Calculated properties

Crystal  Space group  Theory  Bulk modulus B [GPa]
Rb$_{2}$PtH$_{6}$  Fm$\bar{3}$m, No. 225  r2SCAN meta-GGA  16
C$_{13}$H$_{23}$BN$_{2}$  P2$_{1}$, No. 4  r2SCAN+rVV10  13
Cu3Au-type La$_{3}$In  -  r2SCAN meta-GGA  36
HfZr$_{2}$C$_{3}$  P$\bar{3}$m1, No. 164  DFT-LDA  253